- Mg3ZnS4 [Cm]: PET-OMAD-S (machine-learned potential) unit cell volume 347.1 Å³, number of atoms in the cell 16
- MnPd4Au [P-1]: r2SCAN meta-GGA unit cell volume 91.91 Å³, number of atoms in the cell 6, volume per atom 15.32 Å³
- ScAgTe2 [P-3m1]: DFT-LDA unit cell volume (4 atoms) 96.41 Å³, volume per atom 24.10 Å³
- InGaPAs [Pm]: PET-OMat-S (machine-learned potential) unit cell volume 200.6 Å³, number of atoms in the cell 8, volume per atom 25.08 Å³
- MgAl2O4 spinel: MACE-MPA-0 (machine-learned potential) unit cell volume (Z = 8) 543.2 Å³
- TaRuAs [F-43m]: PET-OMat-S (machine-learned potential) unit cell volume 213.5 Å³, number of formula units Z 4
- Zr4RhGa [I422]: PET-OMat-S (machine-learned potential) unit cell volume (Z = 2) 240.5 Å³
- HgMg3S3Se [P3m1]: PET-OMat-S+D3(BJ) (machine-learned potential) unit cell volume 192.2 Å³, number of formula units Z 1
- TmNi2B2C [I4/mmm]: AM05 unit cell volume (12 atoms) 123.8 Å³, volume per atom 10.32 Å³
- GaB2N2P [Cm]: rVV10 unit cell volume 165.5 Å³, number of formula units Z 2, volume per atom 13.79 Å³
- Ti3WAl2 [P4/mmm]: r2SCAN meta-GGA unit cell volume 96.70 Å³, number of formula units Z 1
- AgLaTi2O6 [R32]: r2SCAN meta-GGA unit cell volume (hexagonal axes) 349.8 Å³, number of formula units Z 3, volume per atom 11.66 Å³